At the DFT-PBE level, Fe2CoNi5 (Pmmm) (remark: another spin order may be lower) shows a net moment per formula unit of 10.28 μB.
According to r²SCAN+rVV10, K4La3NpSe8 (R-3m) has a net moment per formula unit of 4.0 μB.
According to DFT-r2SCAN, Mn2Fe3Ni2 (I4mm) (remark: doubtful: the cells may be in different spin or electronic states, so their differences needn't come from the stated change; another spin order may be lower) has a net moment per formula unit of 8.99 μB.
At the DFT-r2SCAN level, Sr2Sc2O5 (Pnna) shows a net moment per formula unit of 0.00 μB.
At the DFT-r2SCAN level, FeCoSi4 (R-3m) (remark: the magnetic order is undecided) shows a net moment per formula unit of 0.00 μB.
At the DFT-r2SCAN level, BaMgPF (P4/nmm) shows a net moment per formula unit of 0.00 μB.
At the DFT-r2SCAN level, Mn2PuS4 (Cmcm) shows a net moment per formula unit of 14.0 μB.
According to r²SCAN+rVV10, Ba2Ca(BO3)2 (C2/m) has a net moment per formula unit of 0.00 μB.
At the r²SCAN+rVV10 level, H6Si2C2O3 (C2) shows a net moment per formula unit of 0.00 μB.
At the rev-vdW-DF2 level, FeBr2 (P42/mnm) (remark: not the ground state) shows a net moment per formula unit of 4.00 μB.
According to r²SCAN+U, ZnNi2Co2O5 (Immm) has a net moment per formula unit of 0.00 μB.
According to DFT-r2SCAN, Li2Rh2Zn2B (I4/mmm) has a net moment per formula unit of 0.00 μB.